{"compound": "CdZnTe2(100) [zincblende (110)] with a BaSiF6(11-20) overlayer", "method": "r²SCAN+rVV10", "separation work [J/m²]": 0.175, "closest atomic contact across the interface [angstrom]": 3.10, "interfacial dipole [eV]": -0.0152}
{"compound": "Zr(10-10) with a ZrB12(100) overlayer", "method": "r²SCAN+rVV10", "separation work [J/m²]": 5.17, "closest atomic contact across the interface [angstrom]": 2.20, "Φ(ZrB12) − Φ(Zr) [eV]": 1.09}
{"compound": "Fm-3m Ag(110) on P-4m2 AlGaAs2(100) [zincblende (110)]", "method": "r²SCAN+rVV10", "remark": "this method failed a lab check: work of separation", "separation work [J/m²]": 1.26}
{"compound": "hexagonal CdSe(10-10) with a SnS2(0001) overlayer", "method": "r²SCAN+rVV10", "separation work [J/m²]": 0.20, "closest atomic contact across the interface [angstrom]": 3.25, "interfacial dipole [eV]": -0.10}
{"compound": "hexagonal MoTe2(0001) with a Ba2NF(0001) overlayer", "method": "r²SCAN+rVV10", "separation work [J/m²]": 0.40, "closest atomic contact across the interface [angstrom]": 3.02}
{"compound": "Os(10-10) with a Mo(110) overlayer", "method": "r²SCAN+rVV10", "separation work [J/m²]": 6.12, "closest atomic contact across the interface [angstrom]": 2.42, "Φ(Mo) − Φ(Os) [eV]": -0.434}
{"compound": "CaF2(110) with an AlSb(110) overlayer", "method": "r²SCAN+rVV10", "separation work [J/m²]": 0.57, "closest atomic contact across the interface [angstrom]": 1.76, "interfacial dipole [eV]": 1.98}
{"compound": "LaNbO4(010) with a TaO2(110) overlayer", "method": "r²SCAN+rVV10", "remark": "this method failed a lab check: work of separation", "separation work [J/m²]": 1.34}
{"compound": "BiSe2(100) with a RbH(100) overlayer", "method": "r²SCAN+rVV10", "separation work [J/m²]": 0.665, "closest atomic contact across the interface [angstrom]": 1.94, "interfacial dipole [eV]": -1.80}
{"compound": "Ir(001) on YAlO3(100) (orthorhombic perovskite structure)", "method": "r²SCAN+rVV10", "remark": "this method failed a lab check: a work of adhesion's change between two substrates", "ideal work of separation (W_sep) [J/m²]": 1.66, "effective work of adhesion min(W_sep, 2γ_metal) [J/m²]": 1.66, "equilibrium wetting angle θeq [°]": 122}
{"compound": "cubic CuI(110) with a Cu(110) overlayer", "method": "r²SCAN+rVV10", "remark": "this method failed a lab check: work of separation", "separation work [J/m²]": 1.28}
{"compound": "YScO3(110) with an AlN(11-20) overlayer", "method": "r²SCAN+rVV10", "separation work [J/m²]": 2.69, "closest atomic contact across the interface [angstrom]": 1.76, "interfacial dipole [eV]": 2.02}
{"compound": "Rb2PbCl6(111) with a PtCoO2(0001) overlayer", "method": "r²SCAN+rVV10", "remark": "this method failed a lab check: work of separation", "separation work [J/m²]": 2.13}
{"compound": "SnO2-terminated BaSnO3(001) (cubic perovskite structure) covered by Ir(001)", "method": "r²SCAN+rVV10", "remark": "this method failed a lab check: a work of adhesion's change between two substrates", "ideal work of separation (W_sep) [J/m²]": 2.33, "effective work of adhesion min(W_sep, 2γ_metal) [J/m²]": 2.33, "equilibrium wetting angle θeq [°]": 110}
{"compound": "P42/mnm SnO2(101) on R-3m Sr3V2O8(0001)", "method": "r²SCAN+rVV10", "separation work [J/m²]": 1.25, "closest atomic contact across the interface [angstrom]": 2.09, "interfacial dipole [eV]": 4.33}
{"compound": "Ti(10-11) with a PtSn(10-10) overlayer", "method": "r²SCAN+rVV10", "separation work [J/m²]": 3.32, "closest atomic contact across the interface [angstrom]": 2.57, "Φ(PtSn) − Φ(Ti) [eV]": 0.46}